Simulation summary

K2AgTaS4 [No. 70]
functional: r2SCAN+rVV10
S quadrupolar coupling constant CQ (absolute value): 8.79 MHz
highest ν_NQR(S): 4.42 MHz

glassy C-Si (15 at.% Si, balance C, mass density 2.808 g cm⁻³)
functional: r2SCAN+rVV10
remark: a learned potential made the glass
Cahill–Pohl κ_min at 300 K: 1.8 W/(m·K)
κ_min (Cahill-Pohl, high-T limit): 3.6 W/(m·K)
longitudinal sound velocity vl: 12.4 km/s
transverse sound speed cT: 7.37 km/s

LaCdPS [R-3m], on the lattice of LaZnPS
functional: B3PW91
calculated lowest direct band-gap energy E_dir: 2.363 eV

Cu3Mn(SeO3)4 [No. 2]
functional: r2SCAN+U
magnetization M: 0.1 Bohr magnetons per atom

Pd4AuIn [No. 12], (010) facet, 3.9 Å film
functional: r2SCAN+SOC
remark: doubtful: it includes the strain energy of another functional's geometry
surface formation energy: 1.6 J m⁻²

Fd-3m Si(111) on Cm ScAl3N4(010) [wurtzite (11-20)]
functional: r2SCAN+rVV10 with HSE06 band edges
valence band offset ΔEv (positive if lower in ScAl3N4): 2.71 eV
conduction band offset ΔEc (positive if lower in ScAl3N4): -1.22 eV

NaAg2 [No. 227], (331) facet
functional: r²SCAN
electron work function: 3.2 eV

FePt2 [No. 141], no spin
functional: HSE06
near-Fermi-level density of states (DOS, window half-width ≈ 0.4 eV): 0.840 states/eV per atom
E − EFM (reference started ferromagnetic): 3150 meV per Fe atom

Fe5NiRh2 [No. 139]
functional: r²SCAN
reflectivity (450 nm): 58 %
reflectivity (550 nm): 55 %
reflectivity (633 nm): 53 %
reflectivity (650 nm): 54 %

α-YSF [P4/nmm]
functional: PBEsol
minimum optical phonon frequency ω_min at the Γ point (imaginary modes negative): 112.5 cm^-1

Zr6CuP2 [P-62m]
functional: r²SCAN
absorption cross section per unit volume of a small sphere in water from 400 to 700 nm: 15 μm²/μm³
absorption cross section per unit volume of a small sphere in water from 700 to 1350 nm: 4.4 μm²/μm³

CuAl2 on an InAs(100) substrate
functional: r²SCAN
interfacial energy γ: 0.70 J m⁻²

Th2ZrB6C3 [P6/mmm]
functional: r²SCAN
volume per atom: 11 Å^3/atom

Na2CdUS4 [P2/m]
functional: r2SCAN shifted to the HSE06 gap
calculated absorption threshold measured from the band-gap energy: 0.37 eV
direct absorption onset at α = 10 μm⁻¹: 3.31 eV
direct optical absorption coefficient α at λ = 589 nm: 0.00 per μm
limiting efficiency of a 0.5-micrometre-thick solar cell based on the direct absorption spectrum: 5.3 %

Cs2TlHCl6 [No. 107]
functional: r2SCAN+rVV10
effective mass of holes in the a–b plane: 1.9 mₑ

Ga5P3Se3 [Pmm2], interstitial H
functional: DD-RSH-CAM
(+1/-1) transition level above the valence band: 1.50 eV
(+1/-1) transition level below the conduction band: 0.30 eV

Al2SiO5 [I41/amd]
functional: r²SCAN
density ρ: 3.39 g/cc
energy relative to competing phases: 16 meV atom⁻¹
cohesive energy: 6.44 eV/atom
experiment: Al2SiO5 (andalusite, Pnnm): density = 3.15 g/cm³ (printed as specific gravity)

ZrSn4S10, point defect P_{S} (site 2 of 5) in a sheet, 1 in 20
functional: HISS
calculated largest energy gap near the Fermi level: 1.369 eV
calculated energy separation between the highest filled and lowest empty states: 1.369 eV
net spin magnetization integrated over the cell: 1 μB
maximum local spin moment: 0.522 μB

PdAg2F5 [No. 12]
functional: r²SCAN
remark: doubtful: it includes the strain energy of another functional's geometry
E_form: -1.3 eV/atom

Sc2ZrNi4Ge2Si2 [No. 71]
functional: r²SCAN
E_form: -0.8 eV/atom

Cu2P7 [No. 12]
functional: r²SCAN
electron effective mass at 31° from the normal to the ab plane: 0.55 mₑ
electron effective mass at 31° from the a axis: 1.2 mₑ
electron effective mass along b: 1.5 mₑ

Nb2W4Mo3 [P-3m1]
functional: HSE06
calculated bandgap: 0.0 eV

Li4MnTaO6 [No. 5]
functional: r2SCAN+U
μ_Mn: 3.31 μB

KNpGeO5 [No. 15]
functional: r2SCAN shifted to the HSE06 gap
direct absorption onset at α = 1 μm⁻¹: 3.34 eV
calculated absorption threshold measured from the band-gap energy: 0.04 eV
direct absorption onset at α = 10 μm⁻¹: 5.04 eV
direct optical absorption coefficient α at λ = 589 nm: 0.00 per μm
limiting efficiency of a 0.5-micrometre-thick solar cell based on the direct absorption spectrum: 1.8 %

Mg3Cd3S5Te [No. 8], point defect V_{S}[0] (site 5 of 5), 36-atom cell
functional: DD-r2SCANH
calculated largest energy gap near the Fermi level: 3.217 eV
calculated energy separation between the highest filled and lowest empty states: 3.217 eV

Sc2Ru5ZnB2 [No. 127]
functional: r²SCAN
colour parameter L*: 73
redness (a*): 8
CIELAB b*: 0.00
CIELAB chroma C*: 8

rhombohedral BaTiO3(11-20)/cubic BeS(110) junction
functional: r2SCAN+rVV10 with HSE06 band edges
valence band offset ΔEv (positive if lower in BeS): -1.97 eV
conduction band offset ΔEc (positive if lower in BeS): -2.38 eV

Y8P3Te4S [No. 166]
functional: r2SCAN+rVV10
reflectivity (450 nm): 26 %
reflectivity (550 nm): 27 %
reflectivity (633 nm): 31 %
reflectivity (650 nm): 30 %

NaSi3BO8 [P-1]
functional: HSEsol
calculated lowest direct bandgap: 7.22 eV

Mg5In [No. 65], point defect V_{Mg}[0] (site 3 of 3), 36-atom cell
functional: r²SCAN
average outward breathing displacement of the defect's nearest neighbours: -0.028 angstrom
largest displacement of a host atom: 0.113 angstrom

C5H8N2 [P21/c]
functional: r2SCAN+rVV10
electron effective mass at 2° from the a axis: 1.8 mₑ
electron effective mass along b: 7.5 mₑ
electron effective mass at 2° from the normal to the ab plane: 15 mₑ

body-centered cubic silver(I) phosphate
functional: B3LYP
calculated lowest direct bandgap: 2.24 eV